crystal, space group, case, functional, remark, result, experimental value
SmB2C2, "P4/mbm, No. 127", -, DFT (r2SCAN), -, relative increase in electrical resistivity with temperature at 300 K 0.48 % per K; resistivity ρ at T = 77 K 1.4 μΩ cm; 300 K resistivity of a 8 nm line along the most conductive of the three axes 35 μΩ cm; current-weighted electron mean free path at 300 K 10 nm; Drude lifetime τD at T = 300 K 11 fs; electron thermal conductivity ke at 300 K (WF law) 46 W/(m K), -
Zn9Hf2Sc, "R-3m, No. 166", -, DFT (r2SCAN), -, Vzz(Sc) -0.57 ×10²¹ V/m²; asymmetry parameter of the electric field gradient at Sc 0.00; abs(CQ) for Sc 3.02 MHz; highest-frequency Sc NQR line 0.646 MHz; Vzz(Hf) 8.51 ×10²¹ V/m²; asymmetry parameter of the electric field gradient at Hf 0.00, -
MgCaSrBaSi2O8, "P3m1, No. 156", -, DFT (r2SCAN), -, Vzz(Ba) -14.7 ×10²¹ V/m²; asymmetry parameter of the electric field gradient at Ba 0.00; abs(CQ) for Ba 84.2 MHz; highest-frequency Ba NQR line 42.1 MHz; Vzz(Sr) -5.10 ×10²¹ V/m²; asymmetry parameter of the electric field gradient at Sr 0.00, -
IrLa2SrBa, "P4/mmm, No. 123", -, DFT (r2SCAN), -, N(EF) 0.81 per eV per atom, -
In6PdCa, "P4/mmm, No. 123", -, DFT (r2SCAN), -, shear modulus G 18.4 GPa; tensile modulus 49.7 GPa; Poisson ratio 0.35; ρ_calc 6.86 g cm⁻³; bulk modulus under hydrostatic loading 54.5 GPa; AU 0.46, -
V2Bi4O11, "Cm, No. 8", -, DFT (r2SCAN), -, elastic stiffness C11 95.1 GPa; elastic stiffness C12 43.7 GPa; elastic stiffness C13 27.2 GPa; elastic stiffness C22 83.6 GPa; elastic stiffness C23 37.1 GPa; elastic stiffness C33 93.3 GPa, -
Ni2CrV3P6O24, "P1, No. 1", -, r²SCAN+U, -, effective valence band density of states (300 K) 5.5e+20 cm⁻³; separation of the two highest valence bands in the VBM spin channel 0.17 eV; splitting between the highest spin-up and highest spin-down valence states 1.76 eV, -
AlRb5O4, "Pbca, No. 61", -, DFT (r2SCAN), -, shear modulus G 14 GPa; tensile modulus 35 GPa, -
gallium(III) sulfide, "Cm, No. 8", -, DFT (r2SCAN), -, computed VBM–CBM gap 1.94 eV, "Ga2S3 (α): band gap = 3.42 eV (77 K, transmission and reflectivity)"
Cu8Cr, "I4/mmm, No. 139", -, DFT (r2SCAN), -, DOS within ~0.2 eV of EF 0.326 states/eV per atom; spin polarisation of the electronic states near the Fermi level -7.07 %; highest spin magnetic moment among all atomic sites 3.553 Bohr magnetons, -
MgCdSe2, P-4m2, holes, HSE06 + spin-orbit coupling, -, thermoelectric power at 600 K and a carrier density of 1e+18 cm⁻³ 649 μV/K; thermoelectric power at 600 K and a carrier density of 1e+19 cm⁻³ 452 μV/K; thermoelectric power at 600 K and a carrier density of 1e+20 cm⁻³ 263 μV/K; thermoelectric power at 600 K and a carrier density of 1e+21 cm⁻³ 113 μV/K, -
Cu2AgPSe4, "I-42m, No. 121", "Zn_{Cu} center, in the growth regime where the defect forms most readily", r²SCAN with HSE06 band edges, further charges may be stable, "formation energy (charge +1, Fermi level at VBM) 0.21 eV; formation energy (charge 0, Fermi level at VBM) 1.45 eV; formation energy (charge -1, Fermi level at VBM) 3.15 eV", -
WCu3As2, "P-4m2, No. 115", lattice parameters set to CrCu3As2 values, DFT (PBEsol), -, lowest zone-center optical phonon frequency (negative if imaginary) 77.34 cm^-1, -
C21H14N2O3, P-1, -, r²SCAN+rVV10, -, E_hull 235 meV/atom; E_coh per atom 5.42 eV/atom; ρ_calc 1.51 g cm⁻³, -
SnAg2AsSe2S2, "P1, No. 1", 1:1 superlattice, r²SCAN+rVV10, -, computed VBM–CBM gap 0.00 eV, -
orthorhombic strontium pyrotantalate (010)/rhombohedral aluminum fluoride (10-14) junction, -, -, r²SCAN+rVV10 with HSE06 band edges, -, valence band step from the substrate to the film 1.80 eV; conduction band step from the substrate to the film -4.59 eV, -